DFT results

According to DFT-r2SCAN, CdTe (cadmium(II) telluride) (-1.2% biaxial strain in the (001) plane) has an electron band mass of 0.09 mₑ. Experimentally, unstrained CdTe (F-43m) has an electron mass of 0.11 m_e (298 K).
According to r²SCAN+D4, NbSBr2 in #5 has an electron band mass of 2.05 mₑ.
According to DFT-r2SCAN, bromargyrite (silver monobromide) has an electron band mass of 0.22 mₑ. Measurements on it find an electron mass of 0.288 m_e (rocksalt, polaron mass, cyclotron resonance).
At the r²SCAN+rVV10 level, Pb2SeI2 in #166 shows an electron band mass of 0.32 mₑ.
At the optB88-vdW level, 3C-carborundum (-2.4% uniaxial strain along [110]) shows an electron band mass of 0.29 mₑ. As measured, unstrained SiC (zincblende, F-43m) has an electron mass of 0.31 m_e.
At the DFT-PBEsol level, CuAu-ordered Ga2PAs in P-4m2 shows an electron band mass of 0.07 mₑ.
According to rev-vdW-DF2, AgLi7O4 in #8 has an electron band mass of 0.64 mₑ.
At the DFT (LDA) level, ordered AlP0.25As0.75 in #25 (+2% biaxial strain in the (001) plane) shows an electron band mass of 0.33 mₑ.
At the DFT (LDA) level, YAlN2 in #156 shows an electron band mass of 0.25 mₑ.
According to PBE+D4, Au2S (digold sulfide) in #224 (at 4 GPa) has an electron band mass of 0.17 mₑ.
At the DFT-PBEsol level, half-Heusler ZrNiGe shows an electron band mass of 0.64 mₑ.
According to DFT-r2SCAN, LiN3 (lithium azide) in #166 has an electron band mass of 1.57 mₑ.
According to GLLB-SC, SnGeSi10 in Cm has an electron band mass of 0.27 mₑ.
At the DFT-PBE level, wurtzite boron nitride (+1.6% biaxial strain in the (11-20) plane, other dimensions held) shows an electron band mass of 0.41 mₑ.
At the r²SCAN+U level, Li2MnBr4 in #65 shows an electron band mass of 1.99 mₑ.
At the DFT-PBEsol level, LiBaAs in #194 (remark: doubtful) shows an electron band mass of 0.37 mₑ.
According to DFT-PBE, double perovskite Cs2NaYBr6 (remark: doubtful) has an electron band mass of 1.34 mₑ.
At the r²SCAN+rVV10 level, AsTeBr in C2/m shows an electron band mass of 0.28 mₑ.
According to DFT-PBE, ZnGeN2 (zinc germanium dinitride) in #166 (+2.4% biaxial strain in the (0001) plane) has an electron band mass of 0.54 mₑ.
At the r²SCAN+rVV10 level, KCrF3 in I4/mcm shows an electron band mass of 2.77 mₑ.
According to PBE+D3(BJ), ordered Mg0.5Hg0.5S in #115 (-2% uniaxial strain along [001]) has an electron band mass of 0.15 mₑ.
According to PBE+D3(BJ), cubic BAs in F-43m (at 12 GPa) has an electron band mass of 0.29 mₑ.
According to MS2, AlB2N3 in #119 (+1.6% biaxial strain in the (001) plane) has an electron band mass of 0.38 mₑ.
According to DFT-r2SCAN, AlAs (aluminium arsenide) (-2.4% uniaxial strain along [110]) has an electron band mass of 0.32 mₑ. Experimentally, unstrained AlAs (zincblende, F-43m) has an electron mass of 0.35 m_e (X minimum).
According to PW91, rock salt calcium monosulfide (at 3 GPa) has an electron band mass of 0.40 mₑ.
According to DFT-r2SCAN, Sn3O4 (tritin tetraoxide) in #12 has an electron band mass of 0.55 mₑ.
According to AM05, rutile SnO2 in P42/mnm (+0.75% biaxial strain in the (001) plane) (remark: doubtful: the gap is so narrow that the bands may be inverted) has an electron band mass of 0.14 mₑ. In the lab, unstrained SnO2 (P42/mnm) shows an electron mass of 0.3 m_e (density-of-states).
At the DFT-PBE level, rock-salt LiCl in Fm-3m shows an electron band mass of 0.47 mₑ.
According to vdW-DF-C09, HfPtSi in F-43m (+2.4% biaxial strain in the (001) plane) has an electron band mass of 1.20 mₑ.
At the SCAN level, NaInO2 (sodium indate) in #194 shows an electron band mass of 0.27 mₑ.
At the revPBE level, Sc2AlN3 in #139 (+4.5% uniaxial strain along [001]) shows an electron band mass of 0.22 mₑ.
According to DFT-r2SCAN, HfGeO4 (hafnium germanate) in #65 has an electron band mass of 0.37 mₑ.